DFT results

r2SCAN with HSE06 band edges gives ErS deposited on CdTe(001) (remark: this method failed its lab check; 4f levels left out) an electron Schottky barrier of 0.59 eV and a hole Schottky barrier of 0.66 eV. r2SCAN gives MoPt9Cu2 (P4/mmm) a N_4d(E_F) of Mo in states/(eV·Mo atom) of 1.43, a N_5d(E_F) of Pt in states/(eV·Pt atom) of 0.90 and a N_3d(E_F) of Cu in states/(eV·Cu atom) of 0.38. r2SCAN+rVV10 shifted to the HSE06 gap predicts that Rb2CaCe2S6 (No. 12) has a computed excess of the optical onset over the energy gap of 0.21 eV, a direct absorption onset at α = 10 μm⁻¹ of 2.77 eV, an absorption coefficient at 589 nm from direct transitions of 0.00 per μm and an ideal solar conversion efficiency of a 0.5 micron thick PV cell without phonon-assisted absorption of 8.7 %. rSCAN predicts that La2NiHgO6 (R-3) has a conduction-band effective mass of 2.10 m_e. HSE06 gives a nearest-neighbor Zn_Cu–H_i pair in copper(I) oxide (No. 224) (remark: the host may rearrange around H_i(-1)) a pairing energy for (Zn_Cu–H_i) (q = -1) formed from Zn_Cu (q = 0) + H_i (q = -1) (positive if bound) of 0.63 eV. r2SCAN gives YPt8 (No. 139) a cell volume per atom of 16.1 A^3/atom. r2SCAN predicts that Cu2Nb8O21 (No. 12) has a thermal expansion coefficient along the a axis at 300 K of 5.7 ppm/°C, a b-axis CTE at 300 K of 5.0 ppm/°C and a lattice thermal expansion coefficient (1/c)(dc/dT) at 300 K of 4.2 ppm/°C. r2SCAN predicts that V6Mo3MnCr2 (No. 65) has a cell volume per atom of 13.2 A^3/atom. r2SCAN gives AlRuO3 (No. 2) a magnetic moment of 0.00 Bohr magnetons per atom. PBEsol predicts that LiLa2AuO2Te2 (No. 115) ((001) in-plane biaxial strain of +0.75%) has a lowest ω_opt(Γ) (< 0 if imaginary) of 38.25 cm⁻¹. r2SCAN gives Zn3In2O6 (No. 160) a distance to the convex hull of 84 meV per atom, an E_coh of 4.04 eV per atom and a ρ of 6.19 g cm⁻³. r2SCAN gives PaRu3Ga2 (No. 164) a V_zz at the Ga nucleus of -1.66 ×10²¹ V/m², a η_Q(Ga) of 0.00, a magnitude of C_Q(Ga) of 6.85 MHz and a position of the highest-frequency peak in the gallium NQR spectrum of 3.43 MHz. r2SCAN+rVV10 predicts that P-421c Pd4Se(100) on Fm-3m SrF2(110) has a minimum atom–atom distance between film and substrate of 2.16 Å and an interface dipole of 1.64 eV. r2SCAN gives Ba2Pd2Ge (No. 43) a N_5d(E_F) of Ba in states/(eV·Ba atom) of 0.11, a N_4d(E_F) of Pd in states/(eV·Pd atom) of 0.022, a N_4s(E_F) of Ge in states/(eV·Ge atom) of 0.007 and a N_4p(E_F) of Ge in states/(eV·Ge atom) of 0.048. r2SCAN gives Sr2Ir2ZnGa (Ibam) a distance between the nearest iridium and gallium atoms of 2.51 Å, a distance between the nearest iridium and zinc atoms of 2.57 Å and a distance between the nearest strontium and zinc atoms of 3.21 Å. HSE06 predicts that MnCoGa (No. 107) (remark: doubtful) has an E_f of -0.29 eV per atom. r2SCAN gives Rb2MgZnF6 (No. 123) a r2SCAN E_g w/o SOC of 5.99 eV. r2SCAN predicts that the (1 1 0) surface plane of MgHfIr2 (No. 123) (d_slab = 9.1 Å) has an average nearest-neighbor distance ⟨d_NN⟩ of 2.692 Å, a slab thickness d between the centres of the outermost atoms of 7.261 Å and a minimum nearest-neighbour distance of 2.634 Å. r2SCAN with HSE06 band edges gives the F_Se defect in Cu2CdSnSe2S2 (No. 42) (growth conditions most conducive to defect formation) (remark: further charges may be stable) a formation energy (E_F = E_g/2) of 0.99 eV. r2SCAN predicts that CaY2GaN (No. 123) (remark: metallic, and in good metals electrons carry most of the heat) has a B/G of 1.21, a v_l of 6.11 km s⁻¹, a sound velocity v_T (shear mode) of 3.83 km s⁻¹, a mean acoustic wave velocity of 4.22 km s⁻¹, a Debye temperature of 451 K and a κ_min of 0.99 W/m-K. r2SCAN + spin-orbit coupling gives HfCu2P2 (P-3m1) (remark: The undoped crystal's own electrons and holes change the coefficient by 10 μV/K or more up to 10²¹ per cm³ at 300 K, up to 10²¹ at 600 K and up to 10²¹ at 900 K, and the second set's often at heavier doping and lower temperature too. Those values, of which some even have their sign reversed, hang on the overlap, and on giving electrons and holes the same relaxation time. r2SCAN can close a real gap) a σ/τ (undoped, 300 K) of 130 ×10¹⁸ per Ω m s, a σ/τ (undoped, 600 K) of 130 ×10¹⁸ per Ω m s and a σ/τ (undoped, 900 K) of 140 ×10¹⁸ per Ω m s. r2SCAN+U predicts that BaDy2NiO5 (No. 71) has a K_0 of 148 GPa. r2SCAN predicts that MgZrNi4 (No. 216) has an electron-phonon interaction constant lambda of 0.133 and an electron MFP at 300 K of 9.327 nm. r2SCAN+rVV10 predicts that Hf2Ge2TeSe (No. 99) has a K_0 of 69 GPa. r2SCAN+U and HSE06 predicts that MnScF7 (No. 4) has a k²_max (thickness-shear mode) of 0.4 %, a maximum e_31,f of a clamped film of 0.21 C/m2 and an energy harvesting figure of merit in the optimum orientation of 0.48 GPa. r2SCAN gives ZnTeO4 (No. 15) a conduction-band effective mass of 0.36 m_e. r2SCAN gives LaScSiO5 (No. 2) a cell volume per atom of 12.9 A^3/atom. r2SCAN predicts that La2PtSi3 (No. 69) has an elastic modulus c44 of 56.2 GPa, an elastic modulus c55 of 74.4 GPa and an elastic modulus c66 of 57.7 GPa. r2SCAN gives BiIrO4 (C2/c) a highest spin moment in any atom-centred sphere of 0.53 μ_B and an energy difference E_non-AM − E_AM between the most stable non-altermagnetic and altermagnetic orders of -7.6 meV per magnetic atom. HSEsol predicts that Hf2Sn (Cmmm) has a K_0 of 122 GPa. r2SCAN+rVV10 gives the MgWO4(010) (wolframite structure)/Os(0001) interface an interfacial distance of 2.18 Å. r2SCAN+rVV10 gives In2SiSe3 (No. 2) an average Bader volume of In of 29.0 Å³, an average Bader volume of Si of 8.2 Å³ and an average Bader volume of Se of 33.1 Å³.